First-principles data

## magnesium mercury selenide Mg3Hg2Se5 [I-4m2]
r2SCAN meta-GGA results
conventional cell volume: 551.2 Å³
number of formula units Z: 2

## In3AlSb4 [P-43m]
r2SCAN+rVV10 results
conventional cell volume (8 atoms): 265.5 Å³

## LuSeCl [Pmmn]
vdW-DF-C09 results
conventional cell volume: 157.5 Å³
number of atoms in the cell: 6

## SrYAl6 [P4/nmm]
r2SCAN meta-GGA results
conventional cell volume: 348.3 Å³
number of atoms in the cell: 16

## rubidium copper oxide RbCuO2 [Cmcm]
r2SCAN+U results
conventional cell volume: 310.6 Å³
number of formula units Z: 4
volume per atom: 19.41 Å³

## CCl3F3Ge [C2/m]
r2SCAN+D3(BJ) results
conventional cell volume (Z = 4): 693.0 Å³

## intermetallic Ir3Ga2Al [P4/mmm]
PET-MAD-S 1.6 (machine-learned potential) results
conventional cell volume: 82.25 Å³
number of formula units Z: 1

## hafnium zirconium vanadium telluride HfZr2VTe8 [C2/m]
r2SCAN+rVV10 results
conventional cell volume (24 atoms): 711.5 Å³

## 1T-niobium disulfide
GFN1-xTB (tight binding) results
conventional cell volume: 45.95 Å³
number of atoms in the cell: 3

## trinickel silicide [Fm-3m]
DFT (PBEsol) results
conventional cell volume (Z = 4): 167.2 Å³

## niobium phosphide [Fm-3m]
r2SCAN meta-GGA results
conventional cell volume (Z = 4): 130.0 Å³
volume per atom: 16.25 Å³

## half-Heusler HfRhAs [F-43m]
SCAN results
conventional cell volume: 215.6 Å³
number of atoms in the cell: 12

## cesium zinc tin silicide Cs4Zn2SnSi [Amm2]
AM05 results
conventional cell volume: 643.5 Å³
number of formula units Z: 2

## strontium carbide Sr3C [Cmme]
HSE06 hybrid DFT results
conventional cell volume: 602.5 Å³
number of formula units Z: 4

## palladium ditelluride [Pa-3]
DFT-LDA results
conventional cell volume: 284.7 Å³
number of formula units Z: 4
volume per atom: 23.73 Å³

## LuTi2B2O [Cmmm]
DFT (PBE) results
conventional cell volume (12 atoms): 137.6 Å³

## scandium gallium oxide Sc3GaO6 [Ia-3]
HSE06 hybrid DFT results
conventional cell volume: 910.4 Å³
number of formula units Z: 8
volume per atom: 11.38 Å³

## KLiGeCl4 [P21/m]
r2SCAN+rVV10 results
conventional cell volume: 350.8 Å³
number of atoms in the cell: 14

## indium aluminum antimonide InAl3Sb4 [Cm]
DFT (PBEsol) results
conventional cell volume: 486.7 Å³
number of formula units Z: 2

## scandium silver antimonide Sc2Ag3Sb3 [P4mm]
r2SCAN+rVV10 results
conventional cell volume (16 atoms): 355.4 Å³

## magnesium zirconium tin oxide MgZr2SnO6 [Pmc21]
r2SCAN+rVV10 results
conventional cell volume (20 atoms): 253.0 Å³

## β-CoGa
HISS results
conventional cell volume: 22.39 Å³
number of atoms in the cell: 2

## intermetallic CdMg2Cu2 [I4/mmm]
HSE06 hybrid DFT results
conventional cell volume: 189.2 Å³
number of formula units Z: 2
volume per atom: 18.92 Å³

## rubidium manganese plutonium chloride RbMn2PuCl8 [R32]
r2SCAN+U+rVV10 results
conventional cell volume (hexagonal axes, Z = 3): 1012 Å³
volume per atom: 28.11 Å³